Calculated properties

| formula | space group | theory | remark | result |
|---|---|---|---|---|
| CuLa₃O₅ | P1̄ | r2SCAN+rVV10 | - | conventional cell volume (Z = 4) 599.4 Å³ |
| cubic CsMnF3 | Pm-3m | GGA-PBEsol | not the ground state | cell volume 80.36 Å³; number of formula units Z 1 |
| Al₂Pd₈Se | C2/m | r²SCAN | - | cell volume V (Z = 2) 334.8 Å³; volume per atom 15.22 Å³ |
| CuGeLi₂ | F4̄3m | MACE-MPA-0 (machine-learned potential) | - | conventional cell volume 214.3 Å³; number of atoms in the cell 16 |
| Bi₆CaS₄ | R3̄m | r²SCAN | - | volume of the conventional unit cell (hexagonal axes) 993.0 Å³; number of atoms in the cell 33 |
| post-perovskite sodium nickel fluoride | - | r²SCAN | - | unit cell volume (Z = 4) 219.2 Å³ |
| rutile titania | P4₂/mnm | PET-OMAD-S (machine-learned potential) | - | cell volume (Z = 2) 61.90 Å³ |
| BrCl₂F₆K₃ | C2/m | r²SCAN | - | volume of the unit cell (24 atoms) 520.7 Å³ |
| BBrCd₂ClKO₃ | R3 | Hartree-Fock | - | conventional cell volume (hexagonal axes, 27 atoms) 737.8 Å³; volume per atom 27.33 Å³ |
| Ga₂GeTe | I4̄2d | r²SCAN | - | unit-cell volume (16 atoms) 424.5 Å³ |
| Sc3Au2Cu | P-3m1 | r2SCAN+rVV10 | - | unit cell volume 221.3 Å³; number of formula units Z 2 |
| orthorhombic erbium manganite | - | GGA-PBEsol | - | unit cell volume (Z = 4) 212.3 Å³ |